First-principles data

[r2SCAN] RbMgTlF4 (space group No. 107), biaxial ε∥ = +2.4%, (001) plane: static dielectric constant ε0 = 16.4